Task: estimate the r2SCAN result for AlTiFe2 (P4/mmm, tetragonal).
Answer: mean Bader basin volume (Fe) 17.2 Å³, mean Bader basin volume (Ti) 10.1 Å³ and mean Bader basin volume (Al) 7.9 Å³

Task: estimate the r2SCAN result for zirconium monophosphide (R3m, rhombohedral).
Answer: lattice constant a 3.679 Å and lattice constant c 19.16 Å

Q: What does r2SCAN give for Tl2YEu (P4/mmm, tetragonal)?
A: The mean Bader basin volume (Eu) is 22.9 Å³, the mean Bader basin volume (Y) is 18.6 Å³ and the mean Bader basin volume (Tl) is 37.2 Å³.

Task: estimate the r2SCAN result for Hf2NiLaN4 (Cmcm, orthorhombic).
Answer: electrons per atom (filled shells, Hf 5d) 2.1, band centre from the Fermi level (filled shells, Hf 5d) -3.96 eV, electrons per atom (filled shells, N 2p) 4.1 and band centre from the Fermi level (filled shells, N 2p) -3.86 eV

Task: estimate the r2SCAN+DMFT at 600 K with J = 0.2 eV result for pyrochlore Mo2La2O7 (j: 0.2, double counting: following, bands: r2scan, kelvin: 600).
Answer: magnetic ions' share of the states at the poorer edge of the gap by DMFT, taken as 0 if there is no gap or a wide band sets it 0.00 %

Q: What does SCAN+rVV10 give for MnTa5 (Cmmm, orthorhombic) (-4.5% (001) biaxial strain, out-of-plane dimension fixed)?
A: The density of states within about 0.2 eV of the Fermi level is 0.865 states/eV per atom.

Q: What does r2SCAN+rVV10 with HSE06 band edges give for Pm-3m LaMg(100) on P-3m1 ThCu2P2(0001) (remark: this method failed a lab check: a barrier's change between two metals on one substrate)?
A: The electron barrier is -0.05 eV and the hole barrier is 0.40 eV.

Q: What does r2SCAN+rVV10 give for C22H18O8 (P-1, triclinic)?
A: The distance to the next valence band is 0.02 eV.

Q: What does HSE06 give for a nearest-neighbor Cu_Zn–Va_O pair in wurtzite zinc monoxide?
A: The metastable transition level above valence band (+1/0) is 2.10 eV, the metastable transition level below conduction band (+1/0) is 0.43 eV, the metastable transition level above valence band (0/-1) is 1.77 eV and the metastable transition level below conduction band (0/-1) is 0.76 eV.

Task: estimate the PBEsol+DMFT result for Pd3Ir3Fe (Cm, monoclinic) (remark: not the ground state).
Answer: largest lasting moment of a d shell in the paramagnet 2.459 μB and largest instantaneous moment of a d shell 2.736 μB

Task: estimate the r2SCAN result for the (0001) CsK2ScP2O8 surface (P-3m1, trigonal) (top layer a half-occupied layer of Cs, then O, from the bulk band edges).
Answer: surface ionization energy 5.36 eV

Q: What does r2SCAN+U+rVV10 shifted to the HSE06 gap give for PuMn2RbBr8 (P-3, trigonal)?
A: The onset of direct absorption at 1 per μm is 4.40 eV, the calculated onset above band gap is 1.19 eV, the onset of direct absorption at 10 per μm is 5.55 eV, the direct absorption at 589 nm is 0.00 per μm and the efficiency of an ideal solar cell 0.5 μm thick by direct absorption is 0.2 %.